Calculations on Sc3RuAl3Si2 (P-62m) with r2SCAN meta-GGA yield a volume of the conventional unit cell of 153.5 Å³ and a number of formula units Z of 1.
Calculations on HfCoCuAl (Pmm2, orthorhombic) with GGA-PBEsol yield a volume of the conventional unit cell (Z = 1) of 56.37 Å³.
With GGA-PBE, we obtain for InNaO (P4/mmm, tetragonal) a cell volume V (Z = 1) of 53.24 Å³.
With revPBE, we obtain for SiSn (P63/mmc, hexagonal) a unit-cell volume of 93.02 Å³, a number of formula units Z of 2 and a volume per atom of 23.25 Å³.
With r2SCAN meta-GGA, we obtain for ScHfCu2 (I4/mmm, tetragonal) a volume of the unit cell (8 atoms) of 134.4 Å³ and a volume per atom of 16.80 Å³.
With HSE06 hybrid DFT, we obtain for Mg4GeN4 (P-1, triclinic) a unit cell volume of 206.6 Å³ and a number of formula units Z of 2.
Calculations on RhPd2In3 (P4/mmm) with HSE06 hybrid DFT yield a cell volume V of 102.6 Å³ and a number of formula units Z of 1.
Calculations on Mg8Pd (I4/mmm, tetragonal) with r2SCAN meta-GGA yield a unit-cell volume (Z = 2) of 370.4 Å³.
Calculations on Rb6OTe2 (Fm-3m, cubic) with HSE06 hybrid DFT yield a unit cell volume of 1393 Å³ and a number of formula units Z of 4.
Calculations on Ti15In6Bi2As (Fmmm, orthorhombic) with r2SCAN meta-GGA yield a conventional cell volume of 1756 Å³ and a number of atoms in the cell of 96.
With GGA-PBEsol, we obtain for Al6N2P3Sb (Pm) a volume of the conventional unit cell of 208.2 Å³ and a number of formula units Z of 1.
With r2SCAN+rVV10, we obtain for Ba2CdB6O12 (R-3, rhombohedral) a volume of the unit cell (hexagonal axes, Z = 3) of 748.4 Å³ and a volume per atom of 11.88 Å³.